Calculated properties

- YMoO3 in Pnma: Boltzmann equation in the hybrid HSE06 (remark: without scattering by spins) ratio of the best direction's lattice thermal conductivity to the worst's at 300 K by the Boltzmann equation in HSE06 1.50, lattice thermal conductivity in HSE06 at 300 K in the worst direction 2.08 W/(m K), mean lattice thermal conductivity at 300 K by the Boltzmann equation in HSE06 2.46 W/(m K)
- SrV2O5 in Pmmn: Boltzmann equation in the hybrid HSE06 (remark: without scattering by spins) ratio of the best direction's lattice thermal conductivity to the worst's at 300 K by the Boltzmann equation in HSE06 2.12, lattice thermal conductivity in its worst direction at 300 K by the Boltzmann equation in HSE06 4.09 W/(m K), mean lattice thermal conductivity at 300 K by the Boltzmann equation in HSE06 6.40 W/(m K), mean lattice thermal conductivity in HSE06 at 300 K in grains of 20 nm 3.2 W/(m K)